Simulation summary

Formula  Symmetry  Theory  Remark  Result
ordered W₀.₅Mo₀.₅Se₀.₁₂₅S₀.₁₂₅Te₁.₇₅  P1  rev-vdW-DF2  -  conventional cell volume 598.4 Å³; number of atoms in the cell 24; volume per atom 24.93 Å³
AsFeO₆Pb₂  Fm3̄m  PET-OMat-S (machine-learned potential)  not the ground state  conventional cell volume (40 atoms) 486.0 Å³
AsAuO₂Ti₄  P6̄m2  MACE-MPA-0 (machine-learned potential)  doubtful: it relaxed to a cell whose proportions differ from the given one's by over 8%  conventional cell volume 105.0 Å³; number of atoms in the cell 8
Ba₄Ge₂LiN₅O  P1̄  r2SCAN meta-GGA  -  conventional cell volume 476.3 Å³; number of formula units Z 2
Se₂Ti  R3m  r2SCAN+D3(BJ)  -  conventional cell volume (hexagonal axes) 198.1 Å³; number of formula units Z 3
Ge₂H₆KNa  Pm  DFT-LDA  -  conventional cell volume 133.9 Å³; number of formula units Z 1; volume per atom 13.39 Å³
Ge₂O₆Ti  C2  MACE-MPA-0 (machine-learned potential)  -  conventional cell volume (Z = 2) 294.0 Å³; volume per atom 16.33 Å³
Al₂LaLuO₆  R32  DFT (PBE)  -  conventional cell volume (hexagonal axes, Z = 3) 318.4 Å³
Zr4O2SbS  P-6m2  SevenNet-l3i5 (machine-learned potential)  doubtful: it relaxed to a cell whose proportions differ from the given one's by over 8%  conventional cell volume (Z = 1) 129.2 Å³
AsBrNb  Cm  DFT (PBE)  doubtful: the cells may differ in a second way, such as a distortion that only some of them made, so their differences needn't come from the stated change  conventional cell volume (Z = 6) 436.3 Å³; volume per atom 24.24 Å³
AgIn₄Zn  I422  r2SCAN meta-GGA  -  conventional cell volume 266.4 Å³; number of atoms in the cell 12
TiAl3-type Pd3In  I4/mmm  DFT (PBEsol)  -  conventional cell volume 125.2 Å³; number of formula units Z 2; volume per atom 15.65 Å³
HfZrMn2Si2  P-62m  DFT (PBE)  -  conventional cell volume 276.4 Å³; number of formula units Z 3; volume per atom 15.35 Å³
CdCuLaPt  F4̄3m  SevenNet-l3i5 (machine-learned potential)  -  conventional cell volume (16 atoms) 338.0 Å³; volume per atom 21.12 Å³
GeSi3  R3m  GFN1-xTB (tight binding)  -  conventional cell volume (hexagonal axes) 270.4 Å³; number of formula units Z 3
Al₃Mn  Pm3̄m  DFT (PBEsol)  -  conventional cell volume 55.54 Å³; number of atoms in the cell 4; volume per atom 13.88 Å³
Li3TlPa2Se6  C2/m  r2SCAN+rVV10  -  conventional cell volume 619.0 Å³; number of formula units Z 2
Au₃Ba₂  R3̄m  r2SCAN+SOC  -  conventional cell volume (hexagonal axes) 477.3 Å³; number of formula units Z 3
AsGe₂La₆Te₃  C2/m  r2SCAN+rVV10  -  conventional cell volume (Z = 2) 772.1 Å³
CoNiSi₄  R3̄m  GFN1-xTB (tight binding)  -  conventional cell volume (hexagonal axes, 36 atoms) 511.8 Å³
SrPdAuGe2  F222  r2SCAN meta-GGA  -  conventional cell volume 412.0 Å³; number of atoms in the cell 20
ordered Ba₀.₅Sr₀.₅AgP  P3̄m1  DFT-LDA  -  conventional cell volume (6 atoms) 138.2 Å³; volume per atom 23.03 Å³
ordered Mg₀.₅Hg₀.₅Te₀.₅Se₀.₅  Pmm2  B3LYP+SOC  -  conventional cell volume (4 atoms) 129.4 Å³; volume per atom 32.35 Å³
IrNiSn₄  P4/mmm  r2SCAN meta-GGA  -  conventional cell volume 124.4 Å³; number of formula units Z 1; volume per atom 20.73 Å³
Ba₃Ir₂O₉  R3̄m  r2SCAN meta-GGA  -  conventional cell volume (hexagonal axes) 587.2 Å³; number of atoms in the cell 42; volume per atom 13.98 Å³
MoSe₄Sn  I4̄  MS2  -  conventional cell volume (12 atoms) 373.9 Å³
Al₄Bi₂GaInSb₄  Cm  HSE06 hybrid DFT  -  conventional cell volume 745.6 Å³; number of formula units Z 2
ordered Al₀.₅In₀.₅P₀.₅As₀.₅  Cm  GFN1-xTB (tight binding)  -  conventional cell volume 566.7 Å³; number of atoms in the cell 24
Ge₃₂SbSe₃₁  Pm3̄m  r2SCAN meta-GGA  -  conventional cell volume (64 atoms) 1420 Å³; volume per atom 22.18 Å³
low quartz (O₂Si)  -  MACE-MPA-0 (machine-learned potential)  -  conventional cell volume (9 atoms) 120.4 Å³
AtBrMg  C2/m  HSE06+D3  -  conventional cell volume 395.4 Å³; number of formula units Z 4
K₃NaSe₈Sn₃  P4/nbm  PBE0  -  conventional cell volume 953.1 Å³; number of atoms in the cell 30; volume per atom 31.77 Å³